Calculated properties

Crystal; Symmetry; Method; Result
orthorhombic Rh2IrO6; Pnnm; r2SCAN; "shortest Ir–O bond length 1.93 Å; shortest Rh–O bond length 1.98 Å"
C16H23N3O5; P1; r2SCAN+rVV10; "shortest H–O bond length 0.98 Å; shortest H–N bond length 1.01 Å; shortest C–H bond length 1.08 Å; shortest C–O bond length 1.22 Å; shortest C–N bond length 1.29 Å; shortest C–C bond length 1.38 Å"
Ni4AgZn5; P4/mmm; r2SCAN; "shortest Ni–Zn bond length 2.48 Å; shortest Ag–Ag bond length 2.72 Å"
orthorhombic La2RhZn3; Pmm2; r2SCAN; "shortest Zn–Zn bond length 2.53 Å; shortest Rh–Zn bond length 2.57 Å; shortest La–Rh bond length 2.99 Å; shortest La–Zn bond length 3.13 Å"
Sr2Au3Sn4Bi; P-4m2; r2SCAN; "shortest Au–Sn bond length 2.66 Å; shortest Sn–Bi bond length 2.95 Å; shortest Sr–Sn bond length 3.66 Å"
cubic Ag2Ni2F7; Fd-3m; r2SCAN+U; "shortest Ni–F bond length 1.99 Å; shortest Ag–F bond length 2.23 Å"
cubic Rb3SeF; Pm-3m; r2SCAN+rVV10; "shortest Rb–F bond length 2.66 Å; shortest Rb–Se bond length 3.77 Å"
hexagonal Y10Ge3Te3; P-62m; r2SCAN; "shortest Y–Ge bond length 2.97 Å; shortest Y–Te bond length 3.00 Å; shortest Y–Y bond length 3.03 Å"